Computed values

Formula & Symmetry & Case & Method & Energy position of the topmost occupied 4f state from r²SCAN+U [eV] & r2SCAN+U energy of the lowest unoccupied 4f state [eV] \\
\hline
tetragonal EuBi$_2$O$_4$Cl & P4/mmm, no. 123 & U: 5, valence: 3 & r2SCAN+U, with Eu³⁺ and U = 5 eV & -3.4 & 2.3 \\
orthorhombic LiEuSb & Pnma, no. 62 & U: 5, valence: 2 & r2SCAN+U, with Eu²⁺ and U = 5 eV & -1.8 & 8.5 \\
EuSbO4 & P2/c & U: 5, valence: 3 & r2SCAN+U, with Eu³⁺ and U = 5 eV & -3.4 & 2.4 \\